Calculations on HfP [R3m] with DFT (r2SCAN) yield an elastic constant C11 of 247 GPa, an elastic constant C12 of 86.3 GPa, an elastic constant C13 of 108 GPa, an elastic constant C33 of 263 GPa, an elastic constant C44 of 118 GPa and an elastic constant C14 of -21.2 GPa.

With DFT (r2SCAN), we obtain for AlZr6N8 [Fm-3m] a rigidity modulus of 169 GPa and a Young's modulus of elasticity of 412 GPa.

Calculations on a 4H SiC(10-10)/SnO2(110) stack with r2SCAN+rVV10 yield a work of separation of 2.12 J/m2, a minimum distance across the interface d_min of 1.52 Å and an interfacial dipole of -1.47 eV.

With r2SCAN+rVV10, we obtain for I4mm Pb2ZrTiO6(110) [perovskite (100)] on Fd-3m Co3O4(100) a work of separation of 2.31 J/m2, a minimum distance across the interface d_min of 1.78 Å and an interfacial dipole of -0.28 eV.

Calculations on Rb2CaCdBr6 [P21/c] with r2SCAN+rVV10 yield a m*_DOS (electrons) of 0.46 mₑ, an electron effective density of states (Nc) at room temperature of 7.9e+18 cm^-3, an energy offset of the second conduction band from the first of 0.29 eV, a hole effective mass of 5.4 mₑ, a density-of-states mass md* for holes of 11 mₑ and a valence band effective density of states Nv at room temperature of 9e+20 cm^-3.

Calculations on Cu on Zn's site in ZnO [F-43m] (in the growth that favours it most) with r2SCAN with HSE06 band edges yield a formation energy (charge 0, Fermi level at VBM) of 0.85 eV and a formation energy (charge -1, Fermi level at VBM) of 3.36 eV.

Calculations on Cu on Mg's site in Rb4Mg3H10 [Cmce] (site 8f at 0 0.12 0.84, in equilibrium with the phases into which the crystal would decompose) with r2SCAN with HSE06 band edges (remark: further charges may be stable) yield a formation energy (charge +3, Fermi level at VBM) of -1.26 eV, a formation energy (charge +2, Fermi level at VBM) of -0.53 eV, a formation energy (charge +1, Fermi level at VBM) of 0.11 eV, a formation energy (charge 0, Fermi level at VBM) of 2.46 eV and a formation energy (charge -1, Fermi level at VBM) of 4.95 eV.

With r2SCAN+rVV10, we obtain for C6H16N6O6 [P2_1/c] an energy offset between the first and second valence bands of 0.00 eV.